Calculated properties

SnSi₃GeO₉ (C2) by PBEsol → volume of the conventional unit cell (28 atoms) 326.0 Å³
Ga4Al2P5As (Pmm2) by PET-OMAD-S (machine-learned potential) → volume of the conventional unit cell (12 atoms) 247.6 Å³
LaCuSe₂ (P2₁/c) by r2SCAN → volume of the conventional unit cell (Z = 4) 373.9 Å³
CsHg₂InSe₄ (I222) by HSE06 → volume of the conventional unit cell 575.8 Å³, number of atoms in the cell 16
In₈As₇Sb (I4̄2m) by GFN1-xTB (tight binding) → volume of the conventional unit cell 918.9 Å³, number of formula units Z 2
NaSr2OsO6 (P21/c) by r2SCAN → volume of the conventional unit cell (20 atoms) 268.0 Å³, volume per atom 13.40 Å³
MgYScNi₂ (I4̄m2) by SevenNet-0 (machine-learned potential) → volume of the conventional unit cell 191.4 Å³, number of formula units Z 2
LiGa2 (Fm-3m) by PET-OMAD-S (machine-learned potential) → volume of the conventional unit cell 200.2 Å³, number of formula units Z 4
Ti4InSiN2 (P-6m2) by HSE12s+SOC → volume of the conventional unit cell (Z = 1) 104.3 Å³
iron(II) carbodiimide (P6₃/mmc) by r2SCAN (remark: not the ground state) → volume of the conventional unit cell (Z = 2) 82.60 Å³
Co₂PtCu₃ (Amm2) by EAM (force field) → volume of the conventional unit cell 140.4 Å³, number of formula units Z 2, volume per atom 11.70 Å³
Sc₂Co₃Fe (P6₃/mmc) by PBEsol → volume of the conventional unit cell (12 atoms) 158.1 Å³, volume per atom 13.18 Å³
Y₂ZnGe₂ (P4/mbm) by PBEsol → volume of the conventional unit cell (10 atoms) 204.6 Å³
NbV₄Rh₅ (P4/mmm) by r2SCAN → volume of the conventional unit cell 138.8 Å³, number of formula units Z 1, volume per atom 13.88 Å³
Re5Si (Cmmm) by optB88-vdW → volume of the conventional unit cell 176.1 Å³, number of formula units Z 2
CdHgSe₂ (P4/mmm) by PBEsol → volume of the conventional unit cell 90.43 Å³, number of formula units Z 1, volume per atom 22.61 Å³